DFT results

At the r2SCAN+rVV10 level, Cs2Pd2UTe4 (C2/m) shows an electronic density of states at the Fermi level N(E_F) of 0.35 per eV per atom.
According to r2SCAN + SOC, electrons in Cs4Mg3H10 (Cmce) has a maximum PF/τ at room temperature of 7.0 ×10¹⁰ W/(m K² s), a maximum PF/τ at 600 K of 21 ×10¹⁰ W/(m K² s) and a maximum PF/τ at 900 K of 32 ×10¹⁰ W/(m K² s).
At the r2SCAN meta-GGA level, BaIn2Al2 (P4/nmm) shows an Im ε_inter at ħω = 3 eV of 16 and an Im ε_inter at ħω = 5 eV of 4.1.
At the r2SCAN+rVV10 level, melt-quenched amorphous SiAlON (23.5 at.% Si, 15 at.% Al, 45.5 at.% O and 16 at.% N) (remark: a learned potential made the glass) shows a Cahill–Pohl κ_min at room temperature of 1.4 W/m·K, a high-T Cahill-Watson-Pohl minimum thermal conductivity of 1.8 W/m·K, a longitudinal sound speed c_L of 7.89 km/s and a transverse sound velocity of 4.49 km/s.
According to r2SCAN meta-GGA, CeCoGe3 (I4mm) has an interband ε_2 averaged over 800–2500 nm of 36.
According to r2SCAN+rVV10, a film of CuBSe2 (110) [I-42d] on BaSnO3 (110) [Pm-3m] has an interface separation energy of 1.31 J/m^2, a shortest interfacial contact distance of 1.35 angstrom and an interface dipole of 0.658 eV.
At the r2SCAN meta-GGA level, HfZr3N (Pmn21) shows a total magnetic moment per atom of 0.00 μB/atom.
At the r2SCAN meta-GGA level, NbSe4 (P4/mcc) shows a width of the hyperbolic frequency range of 0.33 eV and an interband ε_2 averaged over 800–2500 nm of 4.8.
According to r2SCAN+rVV10 with HSE06 band edges, 1L-SiH/1L-GeH has a conduction band step from GeH to SiH of 0.509 eV.
According to Boltzmann equation in r2SCAN+U, Dy2NiPtO6 (P21/c) (temperature: 300) has a r2SCAN+U Boltzmann-transport phonon thermal conductivity anisotropy factor (highest/lowest direction) at room temperature of 1.48, a mean relative phonon linewidth at room temperature (r2SCAN+U) of 2.3 % and a relative coherence contribution to the lattice thermal conductivity at room temperature (r2SCAN+U) of 7.82 %.
According to r2SCAN meta-GGA, Na3Ca2AmO6 (C2/m) has an average net Bader charge per Na atom of 0.87 e, an average net Bader charge per Ca atom of 1.54 e, an average net Bader charge per Am atom of 2.33 e and an average net Bader charge per O atom of -1.33 e.
At the r2SCAN+rVV10 level, Sr2PdZn (R3m) shows a size of the Zn NMR quadrupolar coupling C_Q of 21.6 MHz and a highest nuclear quadrupole resonance frequency of zinc of 6.48 MHz.